Calculated properties

[r2SCAN+U] PuPbRb2Br8 (P2/m, No. 10): per-atom electron population of the occupied Rb(4p) states = 6.0, mean energy of the filled rubidium 4p states measured from the valence band edge = -9.59 eV, per-atom electron population of the occupied Pb(6s) states = 2.0, mean energy of the filled lead 6s states measured from the valence band edge = -6.51 eV, per-atom electron population of the occupied Pb(6p) states = 1.3, per-atom electron population of the occupied Pu(6d) states = 2.2
[r2SCAN] GaSr2Ba (P4/mmm, No. 123): per-atom electron population of the occupied Ba(5p) states = 6.0, mean energy of the filled barium 5p states measured from the Fermi level = -14.62 eV, per-atom electron population of the occupied Ga(4s) states = 1.7, mean energy of the filled gallium 4s states measured from the Fermi level = -5.66 eV, per-atom electron population of the occupied Ga(4p) states = 3.0, mean energy of the filled gallium 4p states measured from the Fermi level = -1.05 eV
[r2SCAN+rVV10] C8H6Br4 (P21/c): per-atom electron population of the occupied C(2p) states = 3.1, per-atom electron population of the occupied H(1s) states = 0.7, mean energy of the filled hydrogen 1s states measured from the valence band edge = -5.76 eV, per-atom electron population of the occupied Br(4p) states = 5.1, mean energy of the filled bromine 4p states measured from the valence band edge = -2.03 eV
[r2SCAN] InMgSi (P21/m, No. 11): per-atom electron population of the occupied In(5s) states = 1.3, mean energy of the filled indium 5s states measured from the Fermi level = -5.32 eV, per-atom electron population of the occupied In(5p) states = 2.2, mean energy of the filled indium 5p states measured from the Fermi level = -3.23 eV, per-atom electron population of the occupied Si(3p) states = 3.3, mean energy of the filled silicon 3p states measured from the Fermi level = -3.69 eV